First-principles data

Calculations on monoclinic Pd4S5 (C2/m) with r²SCAN+rVV10 yield a conventional cell volume (36 atoms) of 670.3 Å³.

Calculations on orthorhombic Mo2C (molybdenum hemicarbide) (Pnnm) with DFT-PBEsol yield a unit cell volume (Z = 2) of 73.08 Å³ and a volume per atom of 12.18 Å³.

Calculations on NaCl2 (C2/m) with DFT-HSE06 (remark: doubtful: it relaxed to a cell whose proportions differ from the given one's by over 8%) yield a cell volume V of 327.9 Å³ and a number of formula units Z of 4.

Calculations on monoclinic ScAsO4 (scandium orthoarsenate) (P21/c) with DFT-r2SCAN yield a unit cell volume of 125.1 Å³ and a number of atoms in the cell of 12.